Formula, Space group, Case, Method, Remark, Work function [eV]
orthorhombic SrNiGe2 (0 0 1) surface, Cmcm, 8.3 Å thick film, PBEsol, -, 3.74
cubic ScAgZn2 (1 1 0) surface, Fm-3m, 13.5 Å thick film, PBEsol, -, 4.04
A15 Nb3Rh (1 1 1) surface, -, -, r²SCAN+rVV10, -, 3.87
T1-Mo5Si3 (1 0 1) surface, -, Mo termination above Si, r²SCAN, -, 4.43
tetragonal Ta3Ru2Al (1 1 0) surface, P4/mmm, 8.4 Å thick film, r²SCAN+SOC, -, 4.54
tetragonal Nb3W4Mo (1 1 0) surface, P4mm, 11.2 Å thick film, r²SCAN, -, 4.63
BiSb2GaSe6, -, "Cd substituting for Ga in a sheet, 1 in 4", SOGGA, doubtful, 5.40
monoclinic Rh5NiIn6 (0 0 1) surface, P2/m, 6.8 Å thick film, PBEsol, "doubtful: the k-mesh, or the interpolation on it, may be too coarse", 4.74
cubic Li2HgBi (1 1 0) surface, Fm-3m, -, r²SCAN+rVV10, -, 3.97
tetragonal Dy5Zn3 (1 0 3) surface, P4/mmm, -, r²SCAN, -, 3.42
cubic NbNiCuAl (1 1 0) surface, F-43m, 6.3 Å thick film, HSE12, -, 4.62
rhombohedral LaGaN (10-11) surface, R-3m, Ga termination above N, r²SCAN, -, 3.68
Chevrel phase CaMo6S8 (10-11) surface, -, S termination above MoS, r²SCAN, -, 5.44
YSc2InO, P4/mmm, "(100) surface, ending in ScIn over YScO", r²SCAN, -, 3.37
tetragonal ScZrAl (1 1 0) surface, I4mm, 11.1 Å thick film, HISS, -, 3.66
La2H5, I41/amd, "(110) surface, 3.9 Å film", HISS, -, 1.84